{"formula": "trigonal RhPdLiF₆", "sg": "#163", "xc": "PBE", "total spin moment [μB/formula unit]": 0.00}